Computed values

compound & space group & theory & average Bader volume of Zn [Å³] & average Bader volume of Ni [Å³] & average Bader volume of W [Å³] & average Bader volume of O [Å³] \\
\hline
monoclinic Zn$_{2}$NiWO$_{6}$ & #14 & r²SCAN+U & 9.1 & 8.8 & 8.4 & 11.2 \\